With r²SCAN, we obtain for Ca2Pt4GaGe3 (P-4m2) a total magnetic moment of 0.00 μB per formula unit.

Calculations on Ga2AlSb3 (I-4m2) with r²SCAN+rVV10 yield a total magnetic moment of 0.00 μB per formula unit.